Simulation summary

rock-salt KH by HSE06 -> formation energy per atom -0.23 eV/atom; vs expt.: formation enthalpy -57.82 kJ/mol (B1, 298 K)
In0.4375Al0.5625As0.375P0.625/gallium arsenide (substrate: GaAs(110)) by HSE06 with spin–orbit coupling -> hole barrier from In0.4375Al0.5625As0.375P0.625 into GaAs -0.489 eV, calculated bandgap of In0.4375Al0.5625As0.375P0.625 1.871 eV, calculated bandgap of GaAs 1.304 eV
VPO4·H2O [C2/c] by r2SCAN+U -> hull distance 0.0 meV per atom, ρ 3.11 g/cm³
BiMgO3 [R3, rhombohedral], at 600 K by r2SCAN -> lattice thermal conductivity κL 2.0 W m-1 K-1, lattice thermal conductivity κl in the absence of isotopic disorder 2.0 W m-1 K-1, phonon thermal conductivity for a grain size of 100 nm 1.6 W m-1 K-1, lattice contribution to the thermal diffusivity 0.64 mm²/s, volumetric heat capacity at constant volume 3.10 MJ/(m³ K), specific-heat-weighted anharmonic phonon linewidth in percent of frequency 7.1